Simulation summary

formula  theory  unit cell volume (12 atoms) [Å³]  volume per atom [Å³]
beta-dimolybdenum nitride  RPBE  147.2  12.27